Calculations on Li<sub>3</sub>CuS<sub>8</sub> (C2/m, #12) with r2SCAN meta-GGA yield a 633 nm reflectivity contrast between light polarizations of 48 points, a mean imaginary relative permittivity ε″ due to interband transitions in the 800–2500 nm range of 9.9, a mean absorption cross section per unit volume of a small sphere in water at wavelengths from 700 to 1350 nm of 14.9 μm² per μm³ and a mean absorption cross section per unit volume of a small sphere in water at wavelengths from 400 to 700 nm of 24.3 μm² per μm³.

Calculations on TmMg<sub>7</sub>Pd<sub>8</sub>Sn<sub>8</sub> (F-43m, #216) with r2SCAN meta-GGA yield a 633 nm reflectivity contrast between light polarizations of 0 points.

With r²SCAN+rVV10, we obtain for Zr7N8 (P-1) a 633 nm reflectivity contrast between light polarizations of 10 points, a mean imaginary relative permittivity ε″ due to interband transitions in the 800–2500 nm range of 20.3, a mean absorption cross section per unit volume of a small sphere in water at wavelengths from 700 to 1350 nm of 6.7 μm² per μm³ and a mean absorption cross section per unit volume of a small sphere in water at wavelengths from 400 to 700 nm of 33.2 μm² per μm³.